Simulation summary

[GGA-PBE] Al2TaNbN4O2 [P1]: volume of the unit cell = 165.6 Å³, number of atoms in the cell = 10
[r²SCAN] rhombohedral BaAuNiGa [No. 160]: unit cell volume (hexagonal axes, Z = 3) = 285.0 Å³
[optB88-vdW] tetragonal YZrGe [No. 129]: unit cell volume (Z = 2) = 139.8 Å³
[r2SCAN+rVV10] cubic K₂NiCl₆ [No. 225]: conventional cell volume = 845.6 Å³, number of formula units Z = 4
[r²SCAN] rhombohedral NaAgCl₂ [No. 166]: unit cell volume (hexagonal axes, Z = 3) = 260.6 Å³
[DFT-LDA] tetragonal germania [No. 141]: cell volume = 122.2 Å³, number of formula units Z = 4, volume per atom = 10.18 Å³
[PBE0] monoclinic CsK₂B₆O₁₀Br [No. 8]: volume of the unit cell (Z = 2) = 546.8 Å³
[r2SCAN+rVV10] Li6LaSb3 [R-3m]: unit cell volume (hexagonal axes) = 621.9 Å³, number of formula units Z = 3, volume per atom = 20.73 Å³
[HSE] rhombohedral cadmium cyanamide [No. 166]: unit cell volume (hexagonal axes, 12 atoms) = 159.9 Å³, volume per atom = 13.33 Å³
[r²SCAN] Ra4Sr2Se3S3 [C2]: unit cell volume = 844.6 Å³, number of formula units Z = 2, volume per atom = 35.19 Å³
[r²SCAN] tetragonal silicon diselenide [No. 122]: cell volume = 317.1 Å³, number of atoms in the cell = 12
[r2SCAN+U] hexagonal lithium peroxide: unit cell volume = 63.68 Å³, number of atoms in the cell = 8
[r²SCAN] monoclinic Ti₃V₃C₂N₄ [No. 12]: cell volume = 222.9 Å³, number of formula units Z = 2, volume per atom = 9.287 Å³
[r2SCAN+rVV10] monoclinic BiAl₂Se₅ [No. 14]: cell volume = 903.0 Å³, number of atoms in the cell = 32
[GGA-PBEsol] tetragonal CaIr₂BeSi [No. 107]: unit cell volume (Z = 2) = 157.0 Å³
[r²SCAN] rhombohedral Sc₃Zr₃TiN₈ [No. 166]: cell volume (hexagonal axes) = 541.8 Å³, number of formula units Z = 3
[DFT-LDA] L12 Zr₃Al: unit-cell volume = 78.87 Å³, number of atoms in the cell = 4, volume per atom = 19.72 Å³
[r²SCAN] monoclinic Al₃F₁₁ [No. 12]: unit cell volume = 607.6 Å³, number of formula units Z = 4
[r2SCAN+SOC] trigonal GaB₂N₂P [No. 156]: cell volume V (6 atoms) = 58.65 Å³
[r²SCAN] tetragonal Y₂Cu₂O₅ [No. 141]: volume of the conventional unit cell (36 atoms) = 483.1 Å³
[MACE-MPA-0 (machine-learned potential)] Lu3ScTi2Co6 [Cm]: cell volume (24 atoms) = 375.1 Å³
[r²SCAN] tetragonal CoTiN [No. 129]: unit cell volume (Z = 2) = 61.20 Å³
[r2SCAN+rVV10] monoclinic C₁₃H₉ClFNO [No. 9]: conventional cell volume = 1094 Å³, number of formula units Z = 4, volume per atom = 10.52 Å³
[MACE-MPA-0 (machine-learned potential)] purple plague (AuAl₂) [No. 225]: unit cell volume = 222.6 Å³, number of atoms in the cell = 12